First-principles data

formula & symmetry & system & theory & remark & result \\
\hline
Mg2ZnO3 & P-3m1 & Mg vacancy & r2SCAN with HSE06 band edges & - & emission bandwidth at 300 K for electron capture by a center of charge -1 0.71 eV \\
intermetallic ThNiSn & F4̄3m, no. 216 & - & r2SCAN + SOC & The undoped crystal's own electrons and holes change the coefficient by 10 μV/K or more up to 10¹⁹ per cm³ at 300 K, up to 10²⁰ at 600 K and up to 10²⁰ at 900 K, and the second set's often at heavier doping and lower temperature too. Those values, of which some even have their sign reversed, hang on the gap, and on giving electrons and holes the same relaxation time. HSE06 gives these bands a gap of 0.20 eV & undoped conductivity σ divided by scattering time τ at 300 K 0.26 ×10¹⁸ per Ω m s; undoped conductivity σ divided by scattering time τ at 600 K 2.9 ×10¹⁸ per Ω m s; undoped conductivity σ divided by scattering time τ at 900 K 8.7 ×10¹⁸ per Ω m s \\
indium gallium zinc oxide (InGaZnO₄) & P2/m, no. 10 & vacant Ga site adjacent to a Sn-on-In substitution, modeled as an ordered alloy & HSE & Sn_In–v_Ga(+2) can rearrange into a lower defect; the host may rearrange around Sn_In–v_Ga(+2); the host may rearrange around Sn_In–v_Ga(+1) & transition level ε(+2/+1) measured from the VBM 0.43 eV; transition level ε(+2/+1) measured down from the CBM 2.55 eV \\
Ba₃Br₂Cl₄ & Amm2, no. 38 & - & GGA-PBEsol & - & static k value 13.1 \\
intermetallic Ga₄Sn & C2/m, no. 12 & - & r²SCAN & - & density of states at the Fermi level 0.31 per eV per atom \\
intermetallic Au₄Ga₃Sn₃ & P3m1, no. 156 & - & r²SCAN & - & elastic constant C11 106 GPa; elastic constant C12 73.5 GPa; elastic constant C13 61.4 GPa; elastic constant C33 128 GPa; elastic constant C44 19.7 GPa; elastic constant C14 -1.5 GPa \\
intermetallic Ti₃Ni₂In₃ & P6̄2m, no. 189 & - & r²SCAN & - & average on-site plus induced spin moment μs per Ti 0.41 μB \\
ZrInSb & P4/nmm & - & r2SCAN+rVV10 & - & unscreened Drude plasma energy 4.08 eV; smallest principal value of unscreened ħω_p 3.36 eV; position of the lowest plasmon resonance 14.72 eV; plasmonic figure of merit −ε′/ε″ at 633 nm 0.06; fraction of incident sunlight absorbed by an opaque specimen 41 %; visible light transmission (VLT) through a 10 nm film 17 % \\